Task: estimate the r2SCAN result for orthorhombic CaB2S4 (Cccm).
Answer: unit cell volume 504.3 Å³ and number of formula units Z 4

Task: estimate the r2SCAN+U result for monoclinic MgNiGe2O6 (C2/c).
Answer: unit cell volume 432.4 Å³, number of formula units Z 4 and volume per atom 10.81 Å³

Task: estimate the r2SCAN result for Na3Ga5S6 (C2/m).
Answer: volume of the unit cell (28 atoms) 603.1 Å³

Q: What does HSE06 give for Zr3Rh2Ga4 (P-6)?
A: The cell volume is 154.0 Å³ and the number of formula units Z is 1.

Task: estimate the r2SCAN+U result for Rb5Ni2Pd3F15 (P63/mmc).
Answer: volume of the unit cell (Z = 2) 768.5 Å³

Task: estimate the r2SCAN result for orthorhombic francium lead oxide Fr2PbO3 (Cmcm).
Answer: conventional cell volume 570.5 Å³, number of atoms in the cell 24 and volume per atom 23.77 Å³

Task: estimate the rVV10 result for cubic Xe (Fm-3m).
Answer: volume of the unit cell (4 atoms) 217.4 Å³ and volume per atom 54.36 Å³

Q: What does vdW-DF3-opt1 give for monoclinic Bi3SbO4F4 (Cm)?
A: The conventional cell volume (Z = 2) is 347.5 Å³ and the volume per atom is 14.48 Å³.

Q: What does r2SCAN+rVV10 give for monoclinic KMoO2(AsO4) (C2/c)?
A: The unit cell volume (Z = 4) is 530.6 Å³.

Q: What does PBE give for Ru4GePb (P-6)?
A: The unit cell volume is 292.8 Å³ and the number of formula units Z is 3.

Q: What does AM05 give for Ga2AlN3 (I-4m2)?
A: The unit cell volume is 133.9 Å³ and the number of atoms in the cell is 12.

Task: estimate the r2SCAN result for Rb2CuTaS4 (Fddd).
Answer: unit cell volume (Z = 8) 1829 Å³ and volume per atom 28.58 Å³

Task: estimate the PET-MAD-S 1.6 (machine-learned potential) result for Cs2AgNbSe4 (Fddd).
Answer: volume of the conventional unit cell 2287 Å³, number of formula units Z 8 and volume per atom 35.73 Å³

Q: What does r2SCAN give for orthorhombic AuGeS (Amm2)?
A: The unit cell volume (Z = 2) is 130.9 Å³.

Q: What does PBEsol give for ZrRhAl2 (P4/mmm)?
A: The volume of the conventional unit cell is 64.56 Å³, the number of atoms in the cell is 4 and the volume per atom is 16.14 Å³.

Task: estimate the HSE06 result for cryolite (Na3AlF6).
Answer: cell volume V 237.4 Å³ and number of formula units Z 2